Calculated properties

[r2SCAN+rVV10] CsCl-type RhIn (Pm-3m): cell volume V (Z = 1) = 32.50 Å³
[hybrid DFT (HSE06)] monoclinic Ni6Cu2SnPb11 intermetallic (Pm): cell volume V = 428.2 Å³, number of atoms in the cell = 20, volume per atom = 21.41 Å³
[DFT-PBEsol] Ti2Tc (I4/mmm): cell volume V (Z = 2) = 91.44 Å³, volume per atom = 15.24 Å³
[PET-MAD-S 1.6+D3(BJ) (machine-learned potential)] triclinic Sc2Si4O11 (P-1): cell volume V = 242.4 Å³, number of formula units Z = 1
[DFT (r2SCAN)] MgPbSeS (I41md): cell volume V (16 atoms) = 384.8 Å³
[PET-OMat-S (machine-learned potential)] rhombohedral Al2PSb (R3m): cell volume V (hexagonal axes) = 303.2 Å³, number of atoms in the cell = 12, volume per atom = 25.27 Å³
[r2SCAN+rVV10] rhombohedral HfZrAsTe2 (R3m): cell volume V (hexagonal axes) = 389.7 Å³, number of formula units Z = 3
[r2SCAN+rVV10] cubic indium monoarsenide (F-43m): cell volume V = 225.0 Å³, number of atoms in the cell = 8, volume per atom = 28.13 Å³
[PET-OMAD-S (machine-learned potential)] Pb2ZrTiO6 (P4/mmm): cell volume V = 131.7 Å³, number of atoms in the cell = 10
[DFT-PBEsol] hexagonal Nb4InB2P (P-6m2): cell volume V = 120.3 Å³, number of formula units Z = 1
[DFT (r2SCAN)] monoclinic lithium manganese titanium selenide (Li2MnTiSe4) (P2/m): cell volume V = 154.3 Å³, number of atoms in the cell = 8
[DFT-PBE] cubic K2TaSbO6 (Fm-3m): cell volume V (Z = 4) = 519.7 Å³